r²SCAN+rVV10 gives monoclinic CaLa5Bi6 [C2/m, no. 12] a shear modulus of 23.0 GPa, a Young's modulus of 59.8 GPa, a Poisson ratio of 0.30, a density of 7.63 g/cm³, a hydrostatic bulk modulus of 49.4 GPa and a universal anisotropy index of 2.5.